Computed values

crystal; space group; method; ΔE_hull [meV atom⁻¹]; cohesive energy [eV per atom]; D_calc [g/cm³]; E_form (SOC) [eV per atom]
cesium sodium protactinium chloride (CsNaPaCl6); P-31c, No. 163; r2SCAN+rVV10; 40; 4.14; 3.06; -2.291